Q: What does r2SCAN give for hexagonal TaSi (No. 194)?
A: The cell volume V (Z = 2) is 82.80 Å³.

Task: estimate the SevenNet-l3i5 (machine-learned potential) result for trigonal InGaPAs (No. 156).
Answer: cell volume V 201.3 Å³, number of formula units Z 2 and volume per atom 25.16 Å³